r2SCAN meta-GGA run on Zr2FeCu (Fm-3m) finished: computed E_gap = 0.00 eV